compound, symmetry, system, functional, result
monoclinic Ca2NbO6Rh, P2_1/c, at 300 K, DFT (r2SCAN), κ_lat 7.6 W m-1 K-1; phonon thermal conductivity of the isotopically pure crystal 7.6 W m-1 K-1; lattice thermal conductivity at a grain size of 100 nm 5.1 W m-1 K-1; lattice thermal diffusivity 2.7 mm²/s; CV per unit volume 2.76 MJ/(m³ K); heat-capacity-weighted anharmonic linewidth-to-frequency ratio in percent 1.8
Mg8Sn2Si, C2/m, -, DFT (r2SCAN), second-order elastic constant C11 43.9 GPa; second-order elastic constant C12 31.1 GPa; second-order elastic constant C13 40.8 GPa; second-order elastic constant C22 97.9 GPa; second-order elastic constant C23 28.7 GPa; second-order elastic constant C33 60.6 GPa
trigonal F6PuRb2, P-3m1, -, DFT (r2SCAN), ΔE to next VB (same spin) 0.00 eV; E_VBM − E_VBM(opposite spin) 2.66 eV
hexagonal YCuO2(10-10)/tetragonal Bi2O2Se(101), -, -, r²SCAN+rVV10, interfacial work of separation 0.61 J/m2; smallest cross-interface atomic separation 2.27 angstrom; interfacial dipole energy 0.70 eV
monoclinic IrRh2Te6, C2/m, -, optB86b-vdW, ρ 8.93 g/cm^3; energy above the lowest-energy combination of other phases 0 meV atom⁻¹; Fermi-level density of states 0.18 per eV per atom
Sr4Bi2S, Cmce, -, r²SCAN+rVV10, main component Vzz of the EFG tensor at Bi -18.0 ×10²¹ V/m²; asymmetry parameter of the electric field gradient at Bi 0.54; size of the Bi NMR quadrupolar coupling CQ 183 MHz; frequency of the uppermost Bi NQR line 29.8 MHz; main component Vzz of the EFG tensor at S 3.64 ×10²¹ V/m²; asymmetry parameter of the electric field gradient at S 0.46
trigonal AgErP2Se6, P-31c, -, r²SCAN+rVV10, effective mass of electrons 1.40 m_0
orthorhombic CuRh2Zn8, Immm, -, DFT (r2SCAN), absorption cross section per unit volume of a small sphere in water from 400 to 700 nm 21 μm²/μm³; absorption cross section per unit volume of a small sphere in water from 700 to 1350 nm 3.6 μm²/μm³